Computed values

[PET-OMat-S+D3(BJ) (machine-learned potential)] Al4AsGa2PSb4 (P3m1, trigonal): unit-cell volume (12 atoms) = 316.0 Å³, volume per atom = 26.33 Å³
[PET-MAD-S 1.6 (machine-learned potential)] As2Bi6In3Sb (C2/m, monoclinic): volume of the unit cell = 715.5 Å³, number of atoms in the cell = 24, volume per atom = 29.81 Å³
[PBE] C3NNb4 (Pm-3m, cubic): unit cell volume = 89.15 Å³, number of formula units Z = 1
[r2SCAN+U] Pb3PuO6 (R-3): unit cell volume (hexagonal axes) = 1034 Å³, number of atoms in the cell = 60
[r2SCAN] AsLa6P3Se2 (C2, monoclinic): unit cell volume = 680.8 Å³, number of formula units Z = 2
[r2SCAN+D4] BeHgS3Zn (Imm2, orthorhombic): unit cell volume = 232.2 Å³, number of atoms in the cell = 12
[PBE] Cr2MoN5Ti2 (R3m, rhombohedral): volume of the unit cell (hexagonal axes, Z = 3) = 281.8 Å³
[r2SCAN+rVV10] CoSc4 (P-1, triclinic): cell volume V = 103.4 Å³, number of formula units Z = 1
[r2SCAN+rVV10] LiIr3 (P-3m1): unit-cell volume = 55.40 Å³, number of formula units Z = 1, volume per atom = 13.85 Å³
[r2SCAN] Cu2MgP2 (P-3m1, trigonal): cell volume V = 78.15 Å³, number of formula units Z = 1
[vdW-DF] Co2LiSi (Fm-3m, cubic): unit cell volume (Z = 4) = 170.9 Å³, volume per atom = 10.68 Å³
[MACE-MPA-0 (machine-learned potential)] HfV3O8 (P-4m2): volume of the unit cell = 119.4 Å³, number of formula units Z = 1
[r2SCAN] GaKSi (P-6m2, hexagonal): unit cell volume (Z = 1) = 81.09 Å³
[PET-OMat-S (machine-learned potential)] Ru2Ir2Cu3Al7 (P4mm): unit cell volume (Z = 1) = 188.0 Å³
[r2SCAN] LaSn6Y (Fm-3m, cubic): unit cell volume = 857.6 Å³, number of atoms in the cell = 32, volume per atom = 26.80 Å³
[PBEsol] Ge2MgPdPt (I-4m2, tetragonal): cell volume V (10 atoms) = 178.3 Å³, volume per atom = 17.83 Å³